compound  space group  method  result
MgLiCuSnS4  I-4  DFT-PBEsol  unit-cell volume (Z = 2) 335.0 Å³
Sc2AgTiN4  P-6m2  PET-MAD-S 1.6 (machine-learned potential)  cell volume (Z = 1) 103.8 Å³
ZrB12  Fm-3m  r2SCAN-L  volume of the conventional unit cell 403.9 Å³; number of atoms in the cell 52
ZrTiO4  Pmc21  rigid-ion Morse (force field)  conventional cell volume 150.2 Å³; number of atoms in the cell 12